r2SCAN+U shifted to the HSE06 gap run on YCo3O6 (C2/m) finished: refractive index at 589 nm normal to the ab plane = 2.19, refractive index for 589 nm light polarised parallel to the a-axis = 2.33, refractive index along the b axis at 589 nm = 2.33
HSE06 run on yavapaiite-type BaGeP2O8, substitutional chlorine impurity at the oxygen site (Cl_O), Wyckoff site 4i, x = 0.32, y = 0, z = 0.88 finished: (+/-) thermodynamic transition level above the valence band edge = 4.33 eV, (+/-) thermodynamic transition level below the conduction band edge = 2.21 eV
r²SCAN run on Ti6Zn5Sn (Cmmm) finished: average partial charge on titanium by Bader partitioning = 0.99 e, average partial charge on zinc by Bader partitioning = -0.95 e, average partial charge on tin by Bader partitioning = -1.17 e
r2SCAN+rVV10 run on BaAgBi0.733P0.267 (P6_3/mmc, no. 194), random-alloy phase finished: atomic volume = 30.9 Å³/atom
r2SCAN+U run on FeAg2F6 (P4_2/mnm, no. 136) finished: density = 5.03 g cm⁻³
optB88-vdW run on ordered VSe1.75S0.25 (P3m1, no. 156), non-spin-polarized finished: calculated bandgap = 0.00 eV
WC run on Lu3Sc3In2O (Fmm2) finished: density of electronic states g(E) within roughly 0.4 eV on either side of the Fermi level = 0.948 states/eV per atom
r²SCAN run on Ag3Sb4F24 (I-43d, no. 220) finished: Bader volume averaged over Ag sites = 17.7 Å³, Bader volume averaged over Sb sites = 8.2 Å³, Bader volume averaged over F sites = 15.7 Å³
r²SCAN run on Zr3Hf2CaN6 (C2/m, no. 12) finished: resistivity–mean free path product along the worst axis = 19.0 ×10⁻¹⁶ Ω m²
PBEsol+DMFT run on Pt2RhTa3 (P4/mmm, no. 123) finished: largest screened d-shell local moment in the paramagnetic phase = 0.033 μB, largest instantaneous d-shell magnetic moment = 1.262 μB, mass enhancement m*/m = 1.011
HSE06 run on ErHo2Rb3O6 (C2/m, no. 12) (remark: 4f levels left out) finished: calculated bandgap = 5.11 eV
r²SCAN run on Rb6PoO6 (R-3, no. 148) finished: electric field gradient Vzz at O = 13.1 ×10²¹ V/m², oxygen electric field gradient (EFG) asymmetry parameter = 0.05, absolute value of the nuclear quadrupole coupling constant of oxygen = 8.11 MHz, frequency of the uppermost O NQR line = 2.43 MHz
r2SCAN+rVV10 run on PuSc2K2S6 (C2/m, no. 12) finished: electric field gradient Vzz at K = -2.08 ×10²¹ V/m², potassium electric field gradient (EFG) asymmetry parameter = 0.01, absolute value of the nuclear quadrupole coupling constant of potassium = 3.03 MHz, frequency of the uppermost K NQR line = 1.51 MHz, electric field gradient Vzz at Sc = 0.48 ×10²¹ V/m², scandium electric field gradient (EFG) asymmetry parameter = 0.58
r²SCAN run on PdCu4O5 (C2/c, no. 15), (100) slab finished: specific surface energy = 1.17 J/m²
HISS run on Cd3SSe2 (Cc, no. 9), (010) slab, thickness t = 12.7 Å finished: calculated direct band gap = 2.477 eV
r2SCAN+rVV10 run on Cu(100) deposited on CaMg2N2(0001) finished: minimum atom–atom distance between film and substrate = 2.19 Å, interface dipole = 1.99 eV
BEEF-vdW run on AlPdTiLi (F-43m, no. 216) (remark: without LO-TO splitting) finished: ω_max(Γ) = 473 1/cm
r²SCAN run on OsNd3 (Pnma, no. 62) finished: partial DOS of Nd 5d states at EF per eV and Nd atom = 0.87, partial DOS of Os 5d states at EF per eV and Os atom = 0.39
r²SCAN run on Ta4GeC2N (P-6m2, no. 187) finished: 5d-projected electron count per Ta site in the occupied bands = 3.5, occupied Ta 5d band centre relative to EF = -4.09 eV, 4s-projected electron count per Ge site in the occupied bands = 1.4, occupied Ge 4s band centre relative to EF = -9.45 eV, 4p-projected electron count per Ge site in the occupied bands = 2.8, occupied Ge 4p band centre relative to EF = -3.75 eV
r²SCAN run on In12Pd8IrRhLi10 (F-43m, no. 216), (110) slab finished: r2SCAN-calculated energy of nondissociative adsorption of CH4 = -0.14 eV
HSE06 + SOC run on Cd0.3125Mg0.6875S0.125Te0.875/Hg0.625Mg0.375S0.25Te0.75 heterojunction, pseudomorphic on CdTe(001) finished: conduction-band edge of Hg0.625Mg0.375S0.25Te0.75 above that of Cd0.3125Mg0.6875S0.125Te0.875 = -1.141 eV, valence-band edge of Cd0.3125Mg0.6875S0.125Te0.875 above that of Hg0.625Mg0.375S0.25Te0.75 = -0.381 eV, calculated energy gap of Cd0.3125Mg0.6875S0.125Te0.875 = 2.112 eV, calculated energy gap of Hg0.625Mg0.375S0.25Te0.75 = 0.591 eV
r²SCAN run on ordered CaTa0.75Nb0.25N2 (R-3m, no. 166), (01-12) slab finished: specific surface energy = 1.03 J/m²
r²SCAN run on Fe2NbLiP2 (P4/nmm, no. 129) finished: lowest energy among non-FM spin configurations, referenced to FM = -33 meV per magnetic atom
r²SCAN run on Zn2PtTi3 (P-3m1, no. 164) finished: atomic volume = 15.4 Å³/atom
r2SCAN+U shifted to the HSE06 gap run on FeMoF5 (C2/c) finished: optical absorption edge at 1 μm⁻¹ (direct transitions only) = 4.14 eV, calculated excess of the optical onset over the energy gap = 0.45 eV, optical absorption edge at 10 μm⁻¹ (direct transitions only) = 5.20 eV, direct-transition absorption coefficient α(589 nm) = 0.00 per μm, ideal solar cell efficiency η (thickness L = 0.5 μm, direct absorption) = 0.0 %
r²SCAN run on CoTi4N2 (Cmcm, no. 63) finished: shortest Ti–N bond length = 2.08 Å, shortest Ti–Co bond length = 2.38 Å
PBEsol run on Pt3Co13 (P-6m2, no. 187), substitutional iron impurity at the platinum site (Fe_Pt) (site 1 of 2), 1 of 9 replaced finished: density of electronic states g(E) within roughly 0.4 eV on either side of the Fermi level = 1.032 states/eV per atom, spin polarization near EF = -55.53 %, total spin moment per cell = 70.77 μB, highest spin moment of any atom = 2.671 μB
r2SCAN+rVV10 run on Pb8Sn7TaTe16 (Cm), (20-1) surface (remark: perhaps lowered by a distortion) finished: specific surface energy = 0.35 J/m²
r²SCAN run on Mn7Ru6 (C2) finished: average partial charge on manganese by Bader partitioning = 0.34 e, average partial charge on ruthenium by Bader partitioning = -0.40 e
r2SCAN+rVV10 run on C18H18Br2N2 (P2_1/c, no. 14), self-localized electron finished: polaron binding energy = 0.07 eV, level depth from the CBM (E_CBM − E) = 0.27 eV, lattice distortion energy = 0.20 eV
HSE06 + SOC run on GeSi2O6 (C2/c, no. 15), conduction electrons finished: max. power factor/τ (T = 300 K) = 3.1 ×10¹⁰ W/(m K² s), max. power factor/τ (T = 600 K) = 8.5 ×10¹⁰ W/(m K² s), max. power factor/τ (T = 900 K) = 15 ×10¹⁰ W/(m K² s)
r2SCAN+rVV10 run on K2SrCeSe4 (P2/m), at 600 K finished: lattice thermal conductivity (kL) = 1.6 W/m-K, lattice thermal conductivity κ_pure of isotopically pure material = 1.6 W/m-K, lattice thermal conductivity including grain-boundary scattering (100 nm grains) = 1.4 W/m-K, lattice heat diffusivity = 1.2 mm²/s, constant-volume heat capacity = 1.33 MJ/(m³ K), anharmonic phonon line width in % of frequency (heat-capacity-weighted average) = 3.4